First-principles data

compound & symmetry & theory & remark & total magnetic moment per formula unit [μB] \\
\hline
Ba3Sc4O9 & I4/mmm & r2SCAN & - & 0.00 \\
trigonal O6 Sn1 Ti2 & No. 162 & HSE06 & - & 0.00 \\
monoclinic F20 N1 Ta3 Zn4 & No. 12 & r2SCAN & - & 0.00 \\
α-Na$_2$MgPb & - & PBEsol & - & 0.00 \\
orthorhombic Ca2 O3 Sc1 & No. 71 & r2SCAN & - & 0.00 \\
orthorhombic Au3 Ba2 Ge5 & No. 72 & r2SCAN & - & 0.00 \\
LaCrF6 & Fm-3m & r2SCAN+rVV10 & other calculations of this phase find no net moment & 3.00 \\
monoclinic O5 Pb2 Si1 & No. 15 & r2SCAN & - & 0.00 \\
AgAm5S8 & I-4 & r2SCAN & - & 30.00 \\
cubic Au1 V1 & No. 221 & PBEsol+SOC & another spin order may be lower & 2.37 \\
LuTe2 & P-3m1 & r2SCAN+rVV10 & - & 0.00 \\
orthorhombic DyAlO$_3$ & - & r2SCAN+rVV10 & 4f moments left out & 0.00 \\
rhombohedral As1 Na3 S3 & No. 161 & r2SCAN & - & 0.00 \\
orthorhombic Li1 O3 P1 & No. 60 & HSE06 & - & 0.00 \\
tetragonal In2 Pd1 Ti1 & No. 123 & r2SCAN & - & 0.00 \\
BaPb2S3 & Immm & r2SCAN+rVV10 & - & 0.00 \\
Cs2TeAt6 & Fm-3m & r2SCAN & - & 0.00 \\
orthorhombic Au3 Ba1 Cs1 & No. 63 & PBEsol & - & 0.00 \\
tetragonal Ga3 Ni4 Sc13 & No. 137 & r2SCAN & - & 0.00 \\
Li2Cu2(SO4)3 & C2/c & r2SCAN+U & - & 0.00 \\
orthorhombic Co1 K1 Ni1 Se2 & No. 21 & r2SCAN & - & 0.00 \\
Mn2ZnTe3 & P-3m1 & PBE & another spin order may be lower & 8.29 \\
Tl2HgCdO4 & P4/mmm & r2SCAN & - & 0.00 \\
tetragonal LiYO$_2$ & - & r2SCAN & - & 0.00 \\